Within PBEsol, Pt$_3$Pd$_2$In (Fddd, #70) ((001) plane strained biaxially by -3%) (remark: doubtful) is found to have an energy difference ΔE with respect to the unstrained lattice of 25.30 meV/atom.